Within DFT-r2SCAN, LaPt5 [P6/mmm, no. 191] is found to have a resistivity at 300 K (a) of 31 μΩ cm and a resistivity at 300 K (c) of 14 μΩ cm.
Within DFT-r2SCAN, TiNb4Mn5 [P4/mmm] is found to have a resistivity at 300 K (a) of 5.6 μΩ cm and a resistivity at 300 K (c) of 7.1 μΩ cm.
Within DFT-r2SCAN, BaRh2Sn2 [I4/mmm, no. 139] is found to have a resistivity at 300 K (a) of 34 μΩ cm and a resistivity at 300 K (c) of 15 μΩ cm.
Within DFT-r2SCAN, NiAs-type palladium antimonide is found to have a resistivity at 300 K (a) of 14 μΩ cm and a resistivity at 300 K (c) of 16 μΩ cm.
Within DFT-r2SCAN, Y2NiRu3 [R-3m] is found to have a resistivity at 300 K (a) of 27 μΩ cm and a resistivity at 300 K (c) of 150 μΩ cm.
Rh3Zn2Sn [P-3m1, no. 164] was studied in PBEsol with spin–orbit coupling, where its resistivity at 300 K (a) equals 4.4 μΩ cm and its resistivity at 300 K (c) equals 6.0 μΩ cm.
lanthanum nickel carbide (LaNiC2) [Amm2, no. 38] was studied in DFT-r2SCAN, where its resistivity at 300 K (a) equals 60 μΩ cm, its resistivity at 300 K (b) equals 84 μΩ cm and its resistivity at 300 K (c) equals 110 μΩ cm.
Within DFT-r2SCAN, ScRuRhIn [Pmmm, no. 47] is found to have a resistivity at 300 K (a) of 9.2 μΩ cm, a resistivity at 300 K (b) of 8.5 μΩ cm and a resistivity at 300 K (c) of 8.0 μΩ cm.
Within DFT-r2SCAN, YZnSn [P63/mmc, no. 194] is found to have a resistivity at 300 K (a) of 26 μΩ cm and a resistivity at 300 K (c) of 61 μΩ cm.
Within DFT-PBEsol, MnPdAs [P-62m, no. 189] is found to have a resistivity at 300 K (a) of 71 μΩ cm and a resistivity at 300 K (c) of 50 μΩ cm.
SmCoC2 [Amm2, no. 38] was studied in DFT-r2SCAN, where its resistivity at 300 K (a) equals 54 μΩ cm, its resistivity at 300 K (b) equals 67 μΩ cm and its resistivity at 300 K (c) equals 57 μΩ cm.
HfMn6Ge6 [P6/mmm] was studied in DFT-PBEsol, where its resistivity at 300 K (a) equals 76 μΩ cm and its resistivity at 300 K (c) equals 80 μΩ cm.
delta′-dititanium nitride was studied in DFT-r2SCAN, where its resistivity at 300 K (a) equals 35 μΩ cm and its resistivity at 300 K (c) equals 46 μΩ cm.
Within DFT-r2SCAN, Hf4GaGe [I422, no. 97] is found to have a resistivity at 300 K (a) of 44 μΩ cm and a resistivity at 300 K (c) of 20 μΩ cm.
Ta3C2 [R-3m, no. 166] was studied in DFT-r2SCAN, where its resistivity at 300 K (a) equals 19 μΩ cm and its resistivity at 300 K (c) equals 9.4 μΩ cm.
Sr5Al9 [R-3m, no. 166] was studied in DFT-r2SCAN, where its resistivity at 300 K (a) equals 30 μΩ cm and its resistivity at 300 K (c) equals 180 μΩ cm.